- ScRh4 in I4/m: r²SCAN nearest-neighbour Rh–Rh distance 2.64 Å, minimum Sc–Rh interatomic distance 2.72 Å
- triclinic AgBiP₂S₆ in P1̄, No. 2: r2SCAN+rVV10 magnetic moment 0.00 μB per atom
- rhombohedral Ni₂InSbO₆ in R3, No. 146: HSE06 calculated lowest direct bandgap 3.00 eV, calculated band gap in the presence of spin-orbit coupling 2.95 eV
- hexagonal Zr₅Ti in P6̄2m, No. 189: r²SCAN Drude plasma frequency 2.63 eV, rms electron group velocity at EF 3.25 ×10⁵ m/s, ρλ 24.9 ×10⁻¹⁶ Ω m², minimum unscreened plasma frequency 2.41 eV, ħω_p (max) 3.03 eV, product of bulk resistivity and mean free path (ρ0λ) along the optimal axis 18.2 ×10⁻¹⁶ Ω m²
- rhombohedral SrMgTl₂Cl₆ in R3̄, No. 148: GAM elastic stiffness constant C44 2.18 GPa
- P63/mmc TaS2(0001) on P63/mmc MoTe2(0001): r2SCAN+rVV10 with HSE06 band edges (remark: this method failed a lab check: a barrier's change between two metals on one substrate) Schottky barrier height for electrons 0.94 eV, Schottky barrier height for holes 0.27 eV
- rhombohedral Po₃Te₂ in R3̄m, No. 166: rev-vdW-DF2 mean atomic volume 35.0 Å³/atom
- tetragonal Hf₃ZrN₄ in P4/mmm, No. 123: PBEsol frequency of the lowest Γ-point optical mode (negative values denote imaginary frequencies) 106.7 cm-1, ρab (phonon-limited, 300 K) 11.24 micro-ohm cm, c-axis electron-phonon resistivity at 300 K 12.74 micro-ohm cm, total EPC strength λ 0.699, electronic mean free path at T = 300 K 5.989 nm
- I4/mcm Ni2B(211) on Pnma Ni2Si(100): r2SCAN+rVV10 W_sep 4.52 J m⁻², shortest nearest-neighbour distance across the interface 2.03 Å, contact potential 0.70 eV
- K2SrNpCl8 in P2/m: r2SCAN+rVV10 distance to the convex hull 64 meV/atom, cohesive energy 4.00 eV/atom, ρ_calc 3.37 g/cm^3, formation energy E_f calculated with spin–orbit coupling (SOC) -2.394 eV/atom
- tetragonal Gd₅Ga₃ in P4/ncc, No. 130: r²SCAN mean atoms-in-molecules (AIM) charge on Gd 1.10 e, mean atoms-in-molecules (AIM) charge on Ga -1.84 e
- trigonal Sr₃Mg₂Cu₂As₄ in P3̄m1, No. 164, Mg(Cu), in the growth that favours it most: r2SCAN with HSE06 band edges formation energy for EF in the middle of the band gap 1.09 eV
- cubic Ca₂Sb₂O₇ (calcium pyroantimonate) in Fd3̄m, No. 227: r²SCAN electron effective mass mn* (density of states) 0.29 m_0, conduction band effective density of states Nc at 300 K 3.9e+18 cm^-3, energy separation to the next conduction band 4.13 eV, hole effective mass 3.3 m_0, density of states effective mass of holes 6.9 m_0, effective valence band density of states (300 K) 4.6e+20 cm^-3
- tetragonal Sr₃Sc₂O₅Se in P4/mmm, No. 123: N12 elastic stiffness constant C33 130.1 GPa, elastic stiffness constant C44 4.66 GPa, Poisson's ratio (Hill) 0.385, longitudinal acoustic velocity (polycrystalline average) 5.155 km s⁻¹, transverse elastic wave velocity in the polycrystal 2.229 km s⁻¹, Debye temperature (elastic) 296.0 K
- (ZrO₂)₀.₈₀₂(Ta₂O₅)₀.₁₉₈ glass: r2SCAN+rVV10 (remark: a learned potential made the glass) harmonic lattice specific heat CV at 100 K 0.152 J/(g K), harmonic lattice specific heat CV at 150 K 0.235 J/(g K), harmonic lattice specific heat CV at 200 K 0.299 J/(g K), harmonic lattice specific heat CV at 250 K 0.346 J/(g K), harmonic lattice specific heat CV at 300 K 0.381 J/(g K), harmonic lattice specific heat CV at 400 K 0.426 J/(g K)
- orthorhombic Ca₂LaGe₄ in Immm, No. 71, (017) surface plane: r²SCAN specific surface energy 0.69 J m⁻²